Within r2SCAN, Cr2MnFeAl2 (P4mm) is found to have an average spin moment per Mn atom including induced moments of 3.53 Bohr magnetons and an average spin moment per Fe atom including induced moments of 1.97 Bohr magnetons.

Within r2SCAN+U, perovskite EuTiO$_{3}$ (Pm$\bar{3}$m, #221) is found to have an average spin moment per Eu atom including induced moments of 6.99 Bohr magnetons.

Within r2SCAN, VNi6Pd (P4/mmm) is found to have an average spin moment per V atom including induced moments of 1.18 Bohr magnetons.

Within r2SCAN, NiRh$_{2}$ (Cmcm, #63) is found to have an average spin moment per Ni atom including induced moments of 0.89 Bohr magnetons.

CsCl-type EuSe was studied in r2SCAN+U, where its average spin moment per Eu atom including induced moments equals 6.99 Bohr magnetons.

CdMnBr$_{4}$ (R$\bar{3}$m, #166) was studied in r2SCAN+U+rVV10, where its average spin moment per Mn atom including induced moments equals 5 Bohr magnetons.

K$_{2}$NaMnF$_{6}$ (I4/mmm, #139) was studied in r2SCAN+U, where its average spin moment per Mn atom including induced moments equals 4 Bohr magnetons.

Within r2SCAN, La$_{2}$NiOsO$_{6}$ (R$\bar{3}$, #148) is found to have an average spin moment per Ni atom including induced moments of 1.82 Bohr magnetons and an average spin moment per Os atom including induced moments of 1.81 Bohr magnetons.

Within r2SCAN, Zr2Fe2Ir2GaAl (P-4m2) is found to have an average spin moment per Fe atom including induced moments of 2.32 Bohr magnetons.

Within r2SCAN, YMnInTe3 (Cmcm) is found to have an average spin moment per Mn atom including induced moments of 4.87 Bohr magnetons.

Within r2SCAN+U+rVV10, Rb$_{3}$AgCo$_{2}$Cl$_{8}$ (P$\bar{3}$m1, #164) is found to have an average spin moment per Co atom including induced moments of 3 Bohr magnetons.

Within r2SCAN+U, EuAu$_{2}$Al$_{2}$ (P4/nmm, #129) is found to have an average spin moment per Eu atom including induced moments of 7.26 Bohr magnetons.

Ti$_{2}$Nb$_{5}$ (I4/mmm, #139) was studied in r2SCAN, where its average spin moment per Ti atom including induced moments equals 1.22 Bohr magnetons.

VIrPt$_{2}$ (Ama2, #40) was studied in r2SCAN, where its average spin moment per V atom including induced moments equals 0.54 Bohr magnetons.

Within r2SCAN, K2NiBr5 (P4/mmm) is found to have an average spin moment per Ni atom including induced moments of 0.82 Bohr magnetons.

CaMnCl6 (#5) was studied in r2SCAN+U+rVV10, where its average spin moment per Mn atom including induced moments equals 3 Bohr magnetons.

Within r2SCAN+rVV10, CrC$_{3}$N$_{3}$H$_{6}$S$_{6}$ (R$\bar{3}$, #148) is found to have an average spin moment per Cr atom including induced moments of 3 Bohr magnetons.

Within r2SCAN, KRhF$_{6}$ (R$\bar{3}$, #148) is found to have an average spin moment per Rh atom including induced moments of 2 Bohr magnetons.

RbLiCoBr$_{4}$ (P2$_{1}$/m, #11) was studied in r2SCAN+U+rVV10, where its average spin moment per Co atom including induced moments equals 3 Bohr magnetons.

Cu$_{3}$MgMn$_{4}$O$_{12}$ (Im$\bar{3}$, #204) was studied in r2SCAN, where its average spin moment per Cu atom including induced moments equals 0.81 Bohr magnetons and its average spin moment per Mn atom including induced moments equals 2.85 Bohr magnetons.

CoInTiS$_{3}$ (P2$_{1}$/m, #11) was studied in r2SCAN, where its average spin moment per Co atom including induced moments equals 1.7 Bohr magnetons.

Within r2SCAN+U+rVV10, CoSb2O3Br2 (P-1) is found to have an average spin moment per Co atom including induced moments of 3 Bohr magnetons.

Within r2SCAN+U, Li$_{3}$Eu$_{2}$NbN$_{4}$ (C2/c, #15) is found to have an average spin moment per Eu atom including induced moments of 6.99 Bohr magnetons.

CoNiCuGa (F$\bar{4}$3m, #216) was studied in r2SCAN, where its average spin moment per Co atom including induced moments equals 1.38 Bohr magnetons.

Within r2SCAN+U, Li$_{4}$CoSiO$_{6}$ (C2, #5) is found to have an average spin moment per Co atom including induced moments of 1 Bohr magnetons.

CsNi$_{2}$F$_{6}$ (Fd$\bar{3}$m, #227) was studied in r2SCAN, where its average spin moment per Ni atom including induced moments equals 1.5 Bohr magnetons.

Within r2SCAN, Cu$_{6}$FeO$_{8}$ (Fm$\bar{3}$m, #225) is found to have an average spin moment per Fe atom including induced moments of 3.98 Bohr magnetons.

CoMn$_{3}$N$_{4}$ (I$\bar{4}$2m, #121) was studied in r2SCAN, where its average spin moment per Co atom including induced moments equals 2.25 Bohr magnetons.

trigonal FeGa$_{2}$S$_{4}$ was studied in r2SCAN+rVV10, where its average spin moment per Fe atom including induced moments equals 4 Bohr magnetons.

EuMg$_{2}$OsH$_{8}$ (P$\bar{3}$m1, #164) was studied in r2SCAN+U, where its average spin moment per Eu atom including induced moments equals 7 Bohr magnetons.

RbBa$_{2}$CrBr$_{8}$ (P2/m, #10) was studied in r2SCAN+U+rVV10, where its average spin moment per Cr atom including induced moments equals 3 Bohr magnetons.

IrSbXeF12 (Cc) was studied in r2SCAN+rVV10, where its average spin moment per Ir atom including induced moments equals 2 Bohr magnetons.